DFT results

Mg$_3$Sb$_2$ (magnesium antimonide) (Ia-3, No. 206)
functional: r²SCAN+rVV10
heat of formation: -0.49 eV/atom
experimental value: Mg3Sb2 (P-3m1): formation enthalpy = -68 kcal/mol

BiRhF$_6$ (bismuth rhodium fluoride) (R-3, No. 148)
functional: HSE06+BSE
E$_X$ (lowest bright state): 3.315 eV

MgScCrS4 (Imma)
functional: DFT-r2SCAN
net spin moment: 0.00 μB per atom

Mg6SO3Se2 (P1)
functional: SevenNet-l3i5 (machine-learned potential)
heat of formation: -1.81 eV/atom

NdBi2O4Cl (P4/mmm), at 600 K
functional: DFT-r2SCAN
lattice thermal conductivity: 2.7 W/(m K)
κ$_L$ (isotopically pure): 2.7 W/(m K)
lattice thermal conductivity at a grain size of 100 nm: 2.4 W/(m K)
lattice thermal diffusivity: 1.2 mm²/s
C$_V$: 2.27 MJ/(m³ K)
heat-capacity-weighted anharmonic linewidth (% of frequency): 7.5

Rb4ZnGa12Sb4P6 (I-43m), temperature: 300
functional: Boltzmann equation in PET-MAD, on a structure that the potential relaxed and DFT didn't
κ$_C$/(κ$_P$ + κ$_C$) at 300 K (phonon BTE, ML potential): 13.85 %
Γ$_{4ph}$/Γ$_{total}$ of heat-carrying modes (300 K, BTE, ML potential): 6.0 %
κ-weighted median phonon MFP (MLIP, BTE, 300 K): 36.3 nm
MLIP lattice thermal conductivity in the a direction at 300 K from the phonon BTE: 1.79 W/(m K)
lattice thermal conductivity along the b axis at 300 K from the Boltzmann transport equation with a machine-learning potential: 1.79 W/(m K)
lattice thermal conductivity along [001] at 300 K obtained by solving the BTE with MLIP force constants: 1.79 W/(m K)

EuNi4B (P6/mmm)
functional: DFT-r2SCAN
net spin moment: 1.10 μB per atom

NaY2SbO6 (R3)
functional: DFT-HSE06
theoretical electronic band gap: 5.16 eV

FeNi5Ir2 (Pbam)
functional: DFT-r2SCAN
Fe 3d orbital occupancy per atom: 6.5
Fe 3d-band center vs. E$_F$ (occupied states): -3.45 eV
Ni 3d orbital occupancy per atom: 8.7
Ni 3d-band center vs. E$_F$ (occupied states): -2.29 eV
Ir 5d orbital occupancy per atom: 8.1
Ir 5d-band center vs. E$_F$ (occupied states): -3.29 eV

CsCeCuS$_3$ (cesium cerium copper sulfide) (Cmcm, No. 63)
functional: r²SCAN+rVV10
electron band mass: 27.00 m_0

K$_2$Pb$_3$Cl$_8$ (potassium lead chloride) (C2/m, No. 12)
functional: r²SCAN+rVV10 shifted to the HSE06 gap
optical absorption edge at 1 μm⁻¹ (direct transitions only): 4.69 eV
theoretical absorption onset relative to the band gap: 0.34 eV
optical absorption edge at 10 μm⁻¹ (direct transitions only): 5.25 eV
absorption coefficient at 589 nm from direct transitions: 0.00 per μm
photovoltaic efficiency limit of a 0.5 μm film from direct optical transitions: 0.0 %

CoRhAsO6 (P-31c)
functional: r²SCAN+U
remark: may be too low, without LO-TO splitting
phonon cutoff frequency: 692 1/cm

MnGa$_2$MoO$_6$ (manganese gallium molybdenum oxide) (C2/c, No. 15)
functional: r²SCAN+U shifted to the HSE06 gap
theoretical absorption onset relative to the band gap: 0.08 eV
optical absorption edge at 10 μm⁻¹ (direct transitions only): 3.81 eV
absorption coefficient at 589 nm from direct transitions: 2.1 per μm
photovoltaic efficiency limit of a 0.5 μm film from direct optical transitions: 14.8 %

TiCoNi2Sb4 (P3m1)
functional: r²SCAN+rVV10
heat of formation: -0.35 eV/atom

He (Fm-3m, No. 225), external pressure of 4 GPa
functional: rVV10
theoretical direct gap E$_g$,dir: 19.11 eV

Co$_2$PuCl$_8$ (cobalt plutonium chloride) (P-1, No. 2)
functional: r²SCAN+U+rVV10
saturation magnetisation μ_0M_s: 0.19 T